Calculated properties

* tenorite (copper monoxide): r2SCAN+U+rVV10 density 6.46 g/cm³, energy above competing phases -154 meV/atom; vs experiment: density 6450 kg/m³, or 6.45 g/cm³ (tenorite)
* Sr2PdF6 (Cmce): r2SCAN with spin–orbit coupling (remark: The holes are so heavy that they may hop rather than move in bands, which the calculation assumes) undoped conductivity over relaxation time (b, 900 K) 1.4e-05 ×10¹⁸ per Ω m s, undoped conductivity over relaxation time (c, 900 K) 1.5e-05 ×10¹⁸ per Ω m s
* thallous perchlorate (Pnma), n-type carriers: r2SCAN with spin–orbit coupling Seebeck coefficient at 300 K (doping 1e+18 per cm³) -549 μV/K, Seebeck coefficient at 300 K (doping 1e+19 per cm³) -353 μV/K, Seebeck coefficient at 300 K (doping 1e+20 per cm³) -175 μV/K, Seebeck coefficient at 300 K (doping 1e+21 per cm³) -67 μV/K
* Ac2 Na3 Pu1 Se6 (C2/m): r2SCAN+rVV10 other spins edge below the valence band top 1.02 eV, other spins edge above the conduction band bottom 0.81 eV